SiGe3C4 (space group P-43m); PBE; unit cell volume (8 atoms) 94.04 Å³
Y4As2Se3 (space group Cc); r²SCAN+rVV10; volume of the unit cell (36 atoms) 965.9 Å³
rhombohedral KNi$_2$O$_4$ (space group R$\bar{3}$m); r²SCAN+rVV10; unit-cell volume (hexagonal axes, Z = 6) 516.6 Å³
orthorhombic Ge$_2$NbSi$_2$Ti (space group F222); PBE; unit cell volume (Z = 4) 369.0 Å³; volume per atom 15.37 Å³
trigonal Al$_3$As$_3$B$_5$P$_5$ (space group P3m1); GAM; conventional cell volume (Z = 1) 247.8 Å³
powellite (CaMoO$_4$); LDA; volume of the conventional unit cell 296.2 Å³; number of formula units Z 4; volume per atom 12.34 Å³
orthorhombic ORb (space group Cmce); PBEsol; unit-cell volume (16 atoms) 344.1 Å³
CrNiPd3 (space group C2/c); r2SCAN; volume of the conventional unit cell (20 atoms) 280.6 Å³
C14 Mn$_2$Ti; RPBE; unit-cell volume (12 atoms) 155.3 Å³
Br$_6$CeCs$_2$Li elpasolite; r²SCAN+rVV10; volume of the conventional unit cell 1384 Å³; number of atoms in the cell 40
hexagonal C$_2$InSSc$_4$ (space group P$\bar{6}$m2); r2SCAN; cell volume V 136.4 Å³; number of atoms in the cell 8; volume per atom 17.04 Å³
Pt3AuInSn (space group P3m1); r2SCAN; unit cell volume (6 atoms) 104.6 Å³